Calculated properties

[r2SCAN] ordered Zr0.5Ti2.5O4 (Cmmm): conventional cell volume = 290.8 Å³, number of atoms in the cell = 28, volume per atom = 10.38 Å³
[r2SCAN] FeNi2Ge2As (Pnma): conventional cell volume = 325.7 Å³, number of formula units Z = 4